compound; space group; theory; result
tetragonal RuO2 (ruthenium dioxide); P42/mnm, No. 136; r2SCAN meta-GGA; volume of the unit cell (6 atoms) 62.35 Å³
orthorhombic AsF3 (arsenic trifluoride); Pnma, No. 62; PBE+D3; volume of the unit cell (Z = 4) 275.7 Å³
BaCeN2; P63/mmc; r2SCAN meta-GGA; "volume of the conventional unit cell (Z = 2) 147.4 Å³; volume per atom 18.43 Å³"
tetragonal MoCu; P4/mmm, No. 123; DFT (PBE); unit cell volume (2 atoms) 28.13 Å³
rhombohedral TlScTe2; R-3m, No. 166; HSE06 hybrid DFT; unit cell volume (hexagonal axes, 12 atoms) 382.1 Å³
orthorhombic ScNbCo2Sb2; Pmn21, No. 31; DFT (PBEsol); "unit cell volume 209.4 Å³; number of formula units Z 2"
ZnHgSSe; P3m1; r2SCAN meta-GGA; "unit cell volume 97.48 Å³; number of formula units Z 1; volume per atom 24.37 Å³"
orthorhombic MgCd2Zn2O5; Imm2, No. 44; WC; cell volume (20 atoms) 271.2 Å³
tetragonal Pd2Ag2Al; I4/mmm, No. 139; r2SCAN meta-GGA; "conventional cell volume 155.1 Å³; number of formula units Z 2"
orthorhombic MgZn3Se2Te2; Amm2, No. 38; DFT-LDA; "cell volume 409.9 Å³; number of formula units Z 2"
orthorhombic ScNbB3; Cmcm, No. 63; DFT (PBEsol); "unit-cell volume 206.2 Å³; number of atoms in the cell 20; volume per atom 10.31 Å³"
orthorhombic TaAl; Cmcm, No. 63; r2SCAN meta-GGA; conventional cell volume (Z = 4) 132.2 Å³